Crystal, System, Functional, Remark, Result, expt.
Ge7Sn channel with an amorphous In2Ti2O7 dielectric, -, r2SCAN with hybrid band edges, a learned potential made the glass; this method failed its lab check, conduction band offset (In2Ti2O7 minus Ge7Sn) 0.97 eV; valence band offset (barrier for holes from Ge7Sn into In2Ti2O7) 3.413 eV, -
Al in place of Si at the interface of Er3Si5(11-21) on Si(001), 1.69×10¹⁴ per cm², DFT (r2SCAN), another sort of site lies lower; an idealized interface; this method failed its lab check, "barrier height for electrons (ΦB,n) 0.54 eV; Schottky barrier height for holes 0.24 eV", -
Ta2C in contact with diamond(111), -, r2SCAN with HSE06 band edges, this method failed its lab check, barrier height ΦBn 4.65 eV; barrier height ΦBp 0.64 eV, -
Ba(110) on LiAlO2(100) (γ-LiAlO2 structure), -, r2SCAN+rVV10 with HSE06 band edges, -, barrier height ΦBn 0.719 eV, -
HfN in contact with GaAs(110), -, r2SCAN with HSE06 band edges, this method failed a lab check: a barrier's change between two contacts on one III–V crystal; this method failed a lab check: a barrier's change between two nitrides or other such compounds on Si or Ge, barrier height ΦBn 0.775 eV; barrier height ΦBp 0.451 eV, -
MoSi2 on 4H-SiC(0001), -, r2SCAN with HSE06 band edges, this method failed its lab check, barrier height ΦBn 1.55 eV; barrier height ΦBp 1.58 eV, "MoSi2 on SiC (6H): Schottky barrier for electrons 1 eV ((000-1) face, n-type, C-face, as-deposited sputtered contact)"
YPd3 in contact with ZnO(0001), -, r2SCAN with HSE06 band edges, this method failed its lab check, barrier height ΦBn 0.26 eV; barrier height ΦBp 2.24 eV, -
TiCr2 in contact with AlGaAs2(110), -, r2SCAN with HSE06 band edges, this method failed its lab check, barrier height ΦBn 0.77 eV; barrier height ΦBp 0.97 eV, -
ScP in contact with ZnO(0001), -, r2SCAN with HSE06 band edges, this method failed its lab check, barrier height ΦBn -0.61 eV; barrier height ΦBp 3.11 eV, -
TmAu(110)/BAs(110) interface, -, r2SCAN+rVV10 with HSE06 band edges, this method failed a lab check: a barrier's change between two metals on one substrate; 4f levels left out, barrier height ΦBn 1.54 eV; barrier height ΦBp 0.22 eV, -
Sr5Ge3 in contact with Ge(001), -, r2SCAN with HSE06 band edges, -, barrier height ΦBn 0.52 eV; barrier height ΦBp 0.14 eV, -
Pt2Si(101)/PbTi3O7(100) interface, -, r2SCAN+rVV10 with HSE06 band edges, this method failed a lab check: a barrier's change between two metals on one substrate, barrier height ΦBn 1.42 eV; barrier height ΦBp 1.87 eV, -
MnBi(10-10)/Mg2GeO4(110) interface, -, r2SCAN+rVV10 with HSE06 band edges, this method failed a lab check: a barrier's change between two metals on one substrate, barrier height ΦBn 1.19 eV; barrier height ΦBp 4.06 eV, -
SrHfO3(001) (orthorhombic perovskite structure)/Al3Sc(111) interface, -, r2SCAN+rVV10 with HSE06 band edges, -, barrier height ΦBn 1.40 eV, -
Ir(001) on HfO2(210) (polar orthorhombic hafnia structure), -, r2SCAN+rVV10 with HSE06 band edges, -, barrier height ΦBn 3.26 eV, -
MoP on diamond(001), -, r2SCAN with HSE06 band edges, this method failed its lab check, barrier height ΦBn 4.36 eV; barrier height ΦBp 0.94 eV, -
TiAl(001)/CrN(100) interface, -, r2SCAN+rVV10 with HSE06 band edges, this method failed a lab check: a barrier's change between two metals on one substrate, barrier height ΦBn 0.328 eV; barrier height ΦBp 1.29 eV, -
TiTc(100)/tetragonal GeO2(100) interface, -, r2SCAN+rVV10 with HSE06 band edges, this method failed a lab check: a barrier's change between two metals on one substrate, barrier height ΦBn -0.01 eV; barrier height ΦBp 3.76 eV, -
YNi3 in contact with InAlP2(001), -, r2SCAN with HSE06 band edges, this method failed its lab check, barrier height ΦBn 0.73 eV; barrier height ΦBp 1.51 eV, -
"Ta5Si3 in contact with Si(001), with In segregated at the interface", -, r2SCAN with HSE06 band edges, this method failed its lab check, barrier height ΦBn 0.54 eV; barrier height ΦBp 0.58 eV, -
Co2Si(101)/Y2O3(110) interface, -, r2SCAN+rVV10 with HSE06 band edges, this method failed a lab check: a barrier's change between two metals on one substrate, barrier height ΦBn 1.97 eV; barrier height ΦBp 3.71 eV, -
ZrH2(112)/ZnFe2O4(110) interface, -, r2SCAN+rVV10 with HSE06 band edges, this method failed a lab check: a barrier's change between two metals on one substrate, barrier height ΦBn 0.900 eV; barrier height ΦBp 1.99 eV, -
Y5Si3 in contact with In2AsP(001), -, r2SCAN with HSE06 band edges, this method failed its lab check, barrier height ΦBn -0.35 eV; barrier height ΦBp 1.10 eV, -
P-62m TaN(10-10) on R-3c Fe2O3(0001), -, r2SCAN+rVV10 with HSE06 band edges, this method failed a lab check: a barrier's change between two metals on one substrate, barrier height ΦBn 0.91 eV; barrier height ΦBp 2.53 eV, -
NdSe(100)/triclinic HfZrO4(101) [baddeleyite (-101)] interface, -, r2SCAN+rVV10 with HSE06 band edges, this method failed a lab check: a barrier's change between two metals on one substrate; 4f levels left out, barrier height ΦBn 0.95 eV; barrier height ΦBp 4.42 eV, -
Y3Au2 in contact with GaAs(001), -, r2SCAN with HSE06 band edges, this method failed its lab check, barrier height ΦBn 0.27 eV; barrier height ΦBp 0.95 eV, -
Sn in contact with GaAs(001), -, r2SCAN with HSE06 band edges, this method failed a lab check: a barrier's change between two contacts on one III–V crystal; this method failed a lab check: a barrier's change between two nitrides or other such compounds on Si or Ge, barrier height ΦBn 0.543 eV; barrier height ΦBp 0.682 eV, "Sn on GaAs: Schottky barrier for electrons 0.82 eV (300 K, n-type; average where reported values spread)"
LaSi in contact with Ga2AsP(110), -, r2SCAN with HSE06 band edges, this method failed a lab check: a barrier's change between two contacts on one III–V crystal; this method failed a lab check: a barrier's change between two nitrides or other such compounds on Si or Ge, barrier height ΦBn 0.970 eV; barrier height ΦBp 0.838 eV, -
NbP(103)/ScBO3(10-14) interface, -, r2SCAN+rVV10 with HSE06 band edges, this method failed a lab check: a barrier's change between two metals on one substrate, barrier height ΦBn 2.35 eV; barrier height ΦBp 3.96 eV, -
1L-WSe2 channel with an amorphous Hf0.8Y0.2O1.16N0.5 dielectric, -, r2SCAN with hybrid band edges, a learned potential made the glass; this method failed its lab check, conduction band offset (Hf0.8Y0.2O1.16N0.5 minus WSe2) 1.687 eV; valence band offset (barrier for holes from WSe2 into Hf0.8Y0.2O1.16N0.5) 0.821 eV, -
Fm-3m TaC(100) on P42/mnm MgF2(110), -, r2SCAN+rVV10 with HSE06 band edges, this method failed a lab check: a barrier's change between two metals on one substrate, barrier height ΦBn 1.85 eV; barrier height ΦBp 7.78 eV, -
YOF(0001) (rhombohedral oxyfluoride structure)/Cr(110) interface, -, r2SCAN+rVV10 with HSE06 band edges, -, barrier height ΦBn 2.25 eV, -